First-principles data

Q: What does r2SCAN give for Ni2PtB(010) surface [Pnma] (remark: on (010), with the saddle 0.07 eV below the gas)?
A: The r²SCAN barrier height Eb for dissociative chemisorption of gaseous H2O is 0.00 eV.

Q: What does r2SCAN give for Nb6ReAu(100) surface [Pm-3] (remark: on the Nb side of (100), with the saddle 0.65 eV below the gas)?
A: The r²SCAN barrier height Eb for dissociative chemisorption of gaseous H2O is 0.00 eV.